Calculated properties

compound & space group & functional & result \\
\hline
cubic perovskite SrNbO3 & Pm-3m & r2SCAN & cell volume V 65.85 Å³; number of formula units Z 1; volume per atom 13.17 Å³ \\
CuMgV2O7 & P2/c & r2SCAN+U & cell volume V (Z = 6) 815.1 Å³; volume per atom 12.35 Å³ \\
Zn3Bi & P-3 & r2SCAN+rVV10 & cell volume V (80 atoms) 1558 Å³ \\
MgGaCl3 & Pm-3m & r2SCAN+rVV10 & cell volume V 117.6 Å³; number of formula units Z 1 \\
CuAu-type In$_{0.5}$Ga$_{0.5}$P & - & MACE-MPA-0 (machine-learned potential) & cell volume V (4 atoms) 95.10 Å³ \\
Mg9Si5 & P63/m & r2SCAN+rVV10 & cell volume V 539.8 Å³; number of atoms in the cell 28; volume per atom 19.28 Å³ \\
Ga$_{4}$Se$_{3}$S & P6$_{3}$/mmc & r2SCAN+rVV10 & cell volume V 763.5 Å³; number of formula units Z 4; volume per atom 23.86 Å³ \\
Al$_{4}$P$_{2}$AsSb & Cm & PBE & cell volume V (16 atoms) 378.3 Å³; volume per atom 23.65 Å³ \\
Cu$_{6}$IrO$_{8}$ & P2/m & r2SCAN & cell volume V (15 atoms) 182.1 Å³ \\
CuNi2Sn & Fm-3m & PBE & cell volume V (16 atoms) 215.1 Å³; volume per atom 13.44 Å³ \\
SrHfMn2Ga10 & Pmmm & LDA & cell volume V (Z = 1) 230.8 Å³ \\
Ag$_{2}$Cu & I4/mcm & EAM (force field) & cell volume V 191.7 Å³; number of atoms in the cell 12 \\